Computed values

NbCo2Ir in Cmcm; r2SCAN meta-GGA; bandgap calculated with spin–orbit coupling (SOC): 0.00 eV
CsCmNb2O7 in Pmc2_1, #26; r2SCAN meta-GGA; bandgap calculated with spin–orbit coupling (SOC): 1.83 eV
Zn0.75Cd0.25TiO3 in R-3, #148, disordered solid solution; HSE06 hybrid DFT; bandgap calculated with spin–orbit coupling (SOC): 4.77 eV; calculated minimum vertical gap between the valence and conduction bands: 4.83 eV; calculated bandgap bowing coefficient b: 0.08 eV
Ba8InRh7F40 in P-1, #2; HSE06 hybrid DFT; bandgap calculated with spin–orbit coupling (SOC): 2.57 eV
Ca6PdAu5 in Cmmm, #65; r2SCAN meta-GGA; bandgap calculated with spin–orbit coupling (SOC): 0.00 eV
Sc4Ta2C3S3 in C2/c, #15; r2SCAN meta-GGA; bandgap calculated with spin–orbit coupling (SOC): 0.00 eV
SrPdZrTe3 in P2_1/m, #11; r2SCAN+rVV10; bandgap calculated with spin–orbit coupling (SOC): 0.00 eV
SrAuBi3 in Pmn2_1, #31; r2SCAN+rVV10; bandgap calculated with spin–orbit coupling (SOC): 0.00 eV
CuGa0.875B0.125S2 in I-42d, #122, disordered solid solution; HSE06 hybrid DFT; bandgap calculated with spin–orbit coupling (SOC): 2.32 eV
LaYTeSe in R3m, #160; HSE06 hybrid DFT; bandgap calculated with spin–orbit coupling (SOC): 0.00 eV
ordered Ba0.5Ca0.5MgSn in P-3m1, #164; HSE06 hybrid DFT; bandgap calculated with spin–orbit coupling (SOC): 0.00 eV
ordered YSb0.25As0.75 in Cmmm, #65; HSE06 hybrid DFT; bandgap calculated with spin–orbit coupling (SOC): 0.00 eV
Ti2Sn in I4/mmm; r2SCAN meta-GGA; bandgap calculated with spin–orbit coupling (SOC): 0.00 eV
ordered Cd0.875Zn0.125Te in F-43m, #216; HSE06 hybrid DFT; bandgap calculated with spin–orbit coupling (SOC): 1.31 eV
MgGeP2 in I-42d, #122; dielectric-dependent hybrid r2SCAN; calculated band gap E_g with spin–orbit coupling (SOC): 2.29 eV [experimental value: MgGeP2 (sphalerite, F-43m): band gap 2.0 eV]
ordered ScHf0.5Zr1.5N3 in C2/m, #12; r2SCAN meta-GGA; bandgap calculated with spin–orbit coupling (SOC): 0.00 eV
MgHfRh2 in Fm-3m, #225; r2SCAN meta-GGA; bandgap calculated with spin–orbit coupling (SOC): 0.00 eV
Ca2Pd6Sn in P-3m1, #164; r2SCAN meta-GGA; bandgap calculated with spin–orbit coupling (SOC): 0.00 eV
ScNb0.35Ta0.65O4 in P2/c, #13, disordered solid solution; HSE06 hybrid DFT; bandgap calculated with spin–orbit coupling (SOC): 5.36 eV; calculated bandgap bowing coefficient b: 1.01 eV
YSc5Pt6 in Cmmm, #65; r2SCAN meta-GGA; bandgap calculated with spin–orbit coupling (SOC): 0.00 eV
PbBi7O8Cl8 in P4mm, #99; HSE06+D3; bandgap calculated with spin–orbit coupling (SOC): 0.71 eV; crystallographic density D_x: 7.99 g/cm3; formation energy ΔE_cp relative to the most competing phases: 39 meV atom⁻¹
Hf4GaC2Sb in P-6m2; r2SCAN meta-GGA; bandgap calculated with spin–orbit coupling (SOC): 0.00 eV
ScHf3 in P6_3/mmc, #194; r2SCAN meta-GGA; bandgap calculated with spin–orbit coupling (SOC): 0.00 eV
Sr2Ge2Bi in Cmmm, #65; r2SCAN+rVV10; bandgap calculated with spin–orbit coupling (SOC): 0.00 eV
SnWMo2O8 in Cm, #8, temperature: 300, carriers: electrons, doping: 19; r2SCAN's bands with HSE06's correction to the gap (with spin-orbit coupling); bandgap calculated with spin–orbit coupling (SOC): 2.24 eV
La4PtAl12 in Im-3m, #229; r2SCAN meta-GGA; bandgap calculated with spin–orbit coupling (SOC): 0.00 eV